DFT results

BaSrPdO3 (space group C2/m) / r2SCAN / maximum polar-mode LO frequency ω_LO: 667 cm-1
Sr2CaS3 (space group P-3m1) / r²SCAN and r²SCAN+rVV10 / maximum polar-mode LO frequency ω_LO: 320 cm-1